[r2SCAN meta-GGA] V2FePt6 [P-62m]: field gradient Vzz (V) = 2.49 ×10²¹ V/m², field gradient's asymmetry (V) = 0.13, quadrupole coupling size (V) = 3.13 MHz, highest NQR line (V) = 0.670 MHz, field gradient Vzz (Fe) = 4.25 ×10²¹ V/m², field gradient's asymmetry (Fe) = 0.01
[r2SCAN meta-GGA] Li2BiIO6 [R-3]: net magnetic moment = 0.00 μB per atom
[r2SCAN meta-GGA] monoclinic FePt4 [C2]: site moments (Fe) = 3.50 μB
[r2SCAN meta-GGA] monoclinic Cu2SiS3 [Cc]: nearest neighbours (Si–S) = 2.10 Å, nearest neighbours (Cu–S) = 2.27 Å
[PBEsol+D3(BJ)] PbSi2CGe2 [P3m1], +1% biaxial strain in the (11-20) plane: density of states within about 0.2 eV of the Fermi level = 0.061 states/eV per atom, energy relative to the unstrained cell = 2.242 meV/atom, mean in-plane stress, positive in tension = 1.792 GPa
[r²SCAN+U+rVV10] monoclinic CaMn5Cl12 [C2/m]: elastic constant (C46) = -1.4 GPa
[HSE06 hybrid DFT] kesterite-type Cu2ZnGeTe4, Mg on the Cu site (Mg_{Cu}), Wyckoff 2c, x = 0, y = 0.5, z = 0.25 (remark: further charges may be stable): transition level above valence band (+1/0) = 0.53 eV, transition level below conduction band (+1/0) = 0.01 eV
[r2SCAN meta-GGA] rhombohedral Fr2ZrTe3O12 [R-3m]: mean Bader basin volume (Fr) = 37.6 Å³, mean Bader basin volume (Zr) = 10.0 Å³, mean Bader basin volume (Te) = 8.4 Å³, mean Bader basin volume (O) = 14.2 Å³